Calculated properties

SiS in #36 was studied in r²SCAN+rVV10, where its isochoric heat capacity (50 K) equals 9.6 J/(mol K), its isochoric heat capacity (100 K) equals 19.8 J/(mol K), its isochoric heat capacity (200 K) equals 33.2 J/(mol K), its isochoric heat capacity (298 K) equals 40.4 J/(mol K), its isochoric heat capacity (600 K) equals 47.0 J/(mol K) and its isochoric heat capacity (1000 K) equals 48.8 J/(mol K).

Within r²SCAN, CaH<sub>2</sub>P<sub>4</sub>O<sub>12</sub> in #14 is found to have an isochoric heat capacity (50 K) of 49 J/(mol K), an isochoric heat capacity (100 K) of 114 J/(mol K), an isochoric heat capacity (200 K) of 209 J/(mol K), an isochoric heat capacity (298 K) of 274 J/(mol K), an isochoric heat capacity (600 K) of 380 J/(mol K) and an isochoric heat capacity (1000 K) of 429 J/(mol K).

Within r²SCAN, Sr<sub>2</sub>GdBiO<sub>6</sub> in #14 is found to have an isochoric heat capacity (50 K) of 48 J/(mol K), an isochoric heat capacity (100 K) of 110 J/(mol K), an isochoric heat capacity (200 K) of 179 J/(mol K), an isochoric heat capacity (298 K) of 210 J/(mol K), an isochoric heat capacity (600 K) of 238 J/(mol K) and an isochoric heat capacity (1000 K) of 245 J/(mol K).

Within r²SCAN+rVV10, KMgIrCl<sub>6</sub> in #163 is found to have an isochoric heat capacity (50 K) of 63.0 J/(mol K), an isochoric heat capacity (100 K) of 128.7 J/(mol K), an isochoric heat capacity (200 K) of 188.1 J/(mol K), an isochoric heat capacity (298 K) of 206.1 J/(mol K), an isochoric heat capacity (600 K) of 219.6 J/(mol K) and an isochoric heat capacity (1000 K) of 223.2 J/(mol K).

Within r²SCAN+rVV10, Zn(BF<sub>4</sub>)<sub>2</sub> in #15 is found to have an isochoric heat capacity (50 K) of 48 J/(mol K), an isochoric heat capacity (100 K) of 94 J/(mol K), an isochoric heat capacity (200 K) of 152 J/(mol K), an isochoric heat capacity (298 K) of 188 J/(mol K), an isochoric heat capacity (600 K) of 241 J/(mol K) and an isochoric heat capacity (1000 K) of 261 J/(mol K).

beta-Ga2Se3 in Cc was studied in r²SCAN, where its isochoric heat capacity (50 K) equals 43.0 J/(mol K), its isochoric heat capacity (100 K) equals 81.5 J/(mol K), its isochoric heat capacity (200 K) equals 110.0 J/(mol K), its isochoric heat capacity (298 K) equals 117.5 J/(mol K), its isochoric heat capacity (600 K) equals 123.0 J/(mol K) and its isochoric heat capacity (1000 K) equals 124.0 J/(mol K). When Ga2Se3 (phase not stated) is measured, the heat capacity is 27.786 cal/(mol K) (298 K).

AgBS<sub>2</sub> in #122 was studied in r²SCAN, where its isochoric heat capacity (50 K) equals 22.4 J/(mol K), its isochoric heat capacity (100 K) equals 41.2 J/(mol K), its isochoric heat capacity (200 K) equals 67.2 J/(mol K), its isochoric heat capacity (298 K) equals 80.4 J/(mol K), its isochoric heat capacity (600 K) equals 94.0 J/(mol K) and its isochoric heat capacity (1000 K) equals 97.6 J/(mol K).

Within r²SCAN, Ca2VO4Cl in Pbcm is found to have an isochoric heat capacity (50 K) of 28.8 J/(mol K), an isochoric heat capacity (100 K) of 80.0 J/(mol K), an isochoric heat capacity (200 K) of 133.6 J/(mol K), an isochoric heat capacity (298 K) of 157.6 J/(mol K), an isochoric heat capacity (600 K) of 184.8 J/(mol K) and an isochoric heat capacity (1000 K) of 193.6 J/(mol K).

Within r²SCAN, MnV<sub>4</sub>Se<sub>8</sub> in #216 is found to have an isochoric heat capacity (50 K) of 84 J/(mol K), an isochoric heat capacity (100 K) of 198 J/(mol K), an isochoric heat capacity (200 K) of 281 J/(mol K), an isochoric heat capacity (298 K) of 303 J/(mol K), an isochoric heat capacity (600 K) of 318 J/(mol K) and an isochoric heat capacity (1000 K) of 322 J/(mol K).

Within r²SCAN+U, MnNb<sub>4</sub>O<sub>12</sub> in #1 is found to have an isochoric heat capacity (50 K) of 39 J/(mol K), an isochoric heat capacity (100 K) of 117 J/(mol K), an isochoric heat capacity (200 K) of 245 J/(mol K), an isochoric heat capacity (298 K) of 313 J/(mol K), an isochoric heat capacity (600 K) of 388 J/(mol K) and an isochoric heat capacity (1000 K) of 410 J/(mol K).

Within r²SCAN, Zr<sub>2</sub>Co<sub>2</sub>In in #127 is found to have an isochoric heat capacity (50 K) of 35.5 J/(mol K), an isochoric heat capacity (100 K) of 83.0 J/(mol K), an isochoric heat capacity (200 K) of 111.5 J/(mol K), an isochoric heat capacity (298 K) of 118.5 J/(mol K), an isochoric heat capacity (600 K) of 123.0 J/(mol K) and an isochoric heat capacity (1000 K) of 124.0 J/(mol K).

Within r²SCAN, SrCa<sub>4</sub>S<sub>5</sub> in #12 is found to have an isochoric heat capacity (50 K) of 45 J/(mol K), an isochoric heat capacity (100 K) of 139 J/(mol K), an isochoric heat capacity (200 K) of 211 J/(mol K), an isochoric heat capacity (298 K) of 231 J/(mol K), an isochoric heat capacity (600 K) of 245 J/(mol K) and an isochoric heat capacity (1000 K) of 248 J/(mol K).

orthorhombic AgInS<sub>2</sub> was studied in r²SCAN, where its isochoric heat capacity (50 K) equals 37.6 J/(mol K), its isochoric heat capacity (100 K) equals 62.0 J/(mol K), its isochoric heat capacity (200 K) equals 85.2 J/(mol K), its isochoric heat capacity (298 K) equals 92.4 J/(mol K), its isochoric heat capacity (600 K) equals 98.0 J/(mol K) and its isochoric heat capacity (1000 K) equals 99.2 J/(mol K).

Within r²SCAN+U, garnet-type Na<sub>3</sub>Li<sub>3</sub>Fe<sub>2</sub>F<sub>12</sub> is found to have an isochoric heat capacity (50 K) of 72 J/(mol K), an isochoric heat capacity (100 K) of 198 J/(mol K), an isochoric heat capacity (200 K) of 346 J/(mol K), an isochoric heat capacity (298 K) of 414 J/(mol K), an isochoric heat capacity (600 K) of 474 J/(mol K) and an isochoric heat capacity (1000 K) of 490 J/(mol K).

Within r²SCAN, Na<sub>2</sub>Al(OH)<sub>4</sub>Cl in #129 is found to have an isochoric heat capacity (50 K) of 38 J/(mol K), an isochoric heat capacity (100 K) of 96 J/(mol K), an isochoric heat capacity (200 K) of 156 J/(mol K), an isochoric heat capacity (298 K) of 192 J/(mol K), an isochoric heat capacity (600 K) of 240 J/(mol K) and an isochoric heat capacity (1000 K) of 260 J/(mol K).

La3CuSiSe7 in P63 was studied in r²SCAN+rVV10, where its isochoric heat capacity (50 K) equals 113 J/(mol K), its isochoric heat capacity (100 K) equals 208 J/(mol K), its isochoric heat capacity (200 K) equals 266 J/(mol K), its isochoric heat capacity (298 K) equals 282 J/(mol K), its isochoric heat capacity (600 K) equals 295 J/(mol K) and its isochoric heat capacity (1000 K) equals 298 J/(mol K).